Calculated properties

DFT-HSE06 gives LiAg₃TiSe₂S₂ (space group Cmm2) (remark: doubtful: it includes the strain energy of another functional's geometry) an excess enthalpy over a mechanical mixture of P-43m LiAg₃TiSe₄ and P-43m LiAg₃TiS₄ of -0.363 meV per atom.